Simulation summary

crystal & symmetry & method & calculated lowest direct band-to-band transition energy minus band gap in DD-RSH-CAM [eV] \\
\hline
CaY$_{2}$Se$_{2}$S$_{2}$ & No. 62 & DD-RSH-CAM with spin-orbit coupling & 0.00 \\
Y$_{4}$Al$_{4}$O$_{11}$ & No. 1 & DD-RSH-CAM with spin-orbit coupling & 0.24 \\
MgZn$_{2}$O$_{3}$ & No. 71 & DD-RSH-CAM with spin-orbit coupling & 0.74 \\
La(CN$_{2}$)F & No. 63 & DD-RSH-CAM with spin-orbit coupling & 0.00 \\
Be9O6N2 & P63/mmc & DD-RSH-CAM & 0.48 \\
CaHgCdF$_{6}$ & No. 174 & DD-RSH-CAM with spin-orbit coupling & 0.28 \\
RbBiO$_{2}$ & No. 60 & DD-RSH-CAM with spin-orbit coupling & 0.02 \\